Computed values

| Formula | Space group | System | Theory | Surface electron affinity χ [eV] |
|---|---|---|---|---|
| cubic potassium manganese hydride (K2MnH6) | Fm-3m, #225 | (110) surface plane, 5.7 Å thick film | DFT-LDA | 3.33 |